First-principles data

At the r²SCAN+rVV10 level, a disordered solid solution of MoO0.128S1.872 [R3m, no. 160] shows a ΔEf of -1.04 eV atom⁻¹.
According to r2SCAN meta-GGA, Ag9Mg5 [Cm, no. 8] has a ρ of 7.31 g/cm³, an energy relative to competing phases of 20 meV/atom, an atomisation energy per atom of 2.60 eV atom⁻¹ and an electronic density of states at the Fermi level N(EF) of 0.27 per eV per atom.
According to r2SCAN meta-GGA, RhCa3Sr [P-1, no. 2] has a Bader partial charge averaged over Sr sites of 1.00 e, a Bader partial charge averaged over Ca sites of 0.80 e and a Bader partial charge averaged over Rh sites of -3.40 e.
At the r2SCAN meta-GGA level, In4Mg3Ca [P4/mmm, no. 123] shows an electronic DOS at the Fermi energy of 0.35 per eV per atom.
At the r²SCAN+rVV10 level, melt-quenched amorphous Ge19As27Te40Se14 (at.%) (remark: a learned potential made the glass; its conductivities tend to be high) shows a glass-limit thermal conductivity at 300 K from Cahill's formula of 0.27 W/(m·K), a Cahill minimum lattice thermal conductivity κ_min at high temperature of 0.27 W/(m·K), a compressional wave velocity of 2.32 km s⁻¹ and a transverse sound speed cT of 1.26 km s⁻¹.
At the r2SCAN meta-GGA level, TiFeGe [Pnma] shows a ΔEf of -0.51 eV atom⁻¹.
According to r²SCAN+rVV10, In2ZrF6 [C2/m] has a me* (8° from [100]) of 0.99 m₀, an electron effective mass at 8° from the normal to the ab plane of 1.5 m₀ and a me*[010] of 4.6 m₀.
At the r²SCAN+rVV10 level, cubic C(110) on top of tetragonal RuO2(100), which rearranged (remark: an idealized interface; this method failed its lab check) shows an inverse areal capacitance of the interface with ions held fixed of -3.9 m²/F and a ΔEOT in the optical (ion-clamped) limit of -1.3 Å.